r2SCAN+rVV10 predicts that NiSr3P2 in Pnma has a volume of the conventional unit cell of 594.2 Å³, a number of formula units Z of 4 and a volume per atom of 24.76 Å³.
PBE predicts that SnPbCs2Br6 in P4/mmm has a volume of the conventional unit cell (10 atoms) of 427.4 Å³.
HISS predicts that Os2TiGe in Fm-3m has a volume of the conventional unit cell of 220.1 Å³, a number of formula units Z of 4 and a volume per atom of 13.76 Å³.
PBEsol gives MoNb11 in Immm a volume of the conventional unit cell (Z = 2) of 415.0 Å³.
PET-OMat-S (machine-learned potential) gives In2AgAuPd in P3m1 a volume of the conventional unit cell (5 atoms) of 103.9 Å³.
r2SCAN+rVV10 predicts that Pd3Na2Se4 in Fmmm has a volume of the conventional unit cell (36 atoms) of 801.5 Å³.
PBE gives CoNiGe4 in P4/nmm a volume of the conventional unit cell (12 atoms) of 186.1 Å³.
r2SCAN+SOC predicts that SnNb8 in I4/mmm has a volume of the conventional unit cell of 332.4 Å³, a number of formula units Z of 2 and a volume per atom of 18.46 Å³.
LDA predicts that GeAs2 in Pa-3 has a volume of the conventional unit cell of 238.0 Å³ and a number of formula units Z of 4.
r2SCAN+rVV10 gives PbS in F-43m a volume of the conventional unit cell of 283.8 Å³, a number of formula units Z of 4 and a volume per atom of 35.48 Å³.
PBEsol predicts that KLaSSe in R3m has a volume of the conventional unit cell (hexagonal axes, Z = 3) of 356.7 Å³.
r2SCAN gives Ti2Hf in P6/mmm a volume of the conventional unit cell (3 atoms) of 57.57 Å³.